Within r²SCAN+rVV10, NaErCl₄ [P2/c] is found to have a K/G of 2.29, a longitudinal speed of sound of 3.35 km s⁻¹, a transverse wave speed cT of 1.76 km s⁻¹, an average sound velocity of 1.97 km s⁻¹, a characteristic Debye temperature Θ of 197 K and a κL,min of 0.43 W/m-K.
Within r²SCAN, ordered Zr₀.₅Ti₂.₅Co₂ [P4/mmm] (remark: metallic, and in good metals electrons carry most of the heat) is found to have a K/G of 1.86, a longitudinal speed of sound of 6.10 km s⁻¹, a transverse wave speed cT of 3.41 km s⁻¹, an average sound velocity of 3.79 km s⁻¹, a characteristic Debye temperature Θ of 462 K and a κL,min of 1.2 W/m-K.